Computed values

At the rev-vdW-DF2 level, Mo2SSe3 [P3m1] (remark: without LO-TO splitting) shows a highest zone-center phonon of 424 cm⁻¹.
According to BEEF-vdW, Ca2BiSb2 [#71] (remark: without LO-TO splitting) has a highest zone-center phonon of 167 cm⁻¹.
According to r²SCAN, BaSr(SeO3)2 [R-3] (remark: without LO-TO splitting) has a highest zone-center phonon of 794 cm⁻¹.
At the MACE-MPA-0 (machine-learned potential) level, BaPtAs2 [#10] (remark: without LO-TO splitting) shows a highest zone-center phonon of 204 cm⁻¹.
At the PET-OMat-S (machine-learned potential) level, Ba2SrCaCu [#123] (remark: without LO-TO splitting) shows a highest zone-center phonon of 178 cm⁻¹.
At the r²SCAN level, ordered GaP0.5Sb0.5 [#160] (remark: without LO-TO splitting) shows a highest zone-center phonon of 357 cm⁻¹.
According to r²SCAN, Zr5CuSb3 [#193] (remark: without LO-TO splitting) has a highest zone-center phonon of 265 cm⁻¹.
At the GGA-PBEsol level, ZrSn3S5Se3 [#160] (remark: without LO-TO splitting) shows a highest zone-center phonon of 321 cm⁻¹.